Calculated properties

silver aluminum oxide (AgAlO2) (#194) was studied in r2SCAN meta-GGA, where its hole mass (in the ab plane) equals 2.6 m_e and its hole mass (along c) equals 2.6 m_e.
A (001) slab of intermetallic BaMgInAl2 (#44) (In termination above MgAl) was studied in r2SCAN meta-GGA, where its work function equals 4.22 eV.
MgPb3Sn2Se6 (P3m1) was studied in DFT-LDA, where its volume equals 25.5 Å³/atom.
Within r2SCAN+D3(BJ), V3Te2 (vanadium telluride) (#139) is found to have a lowest optical phonon at the zone centre (negative if imaginary) of 45.38 cm⁻¹.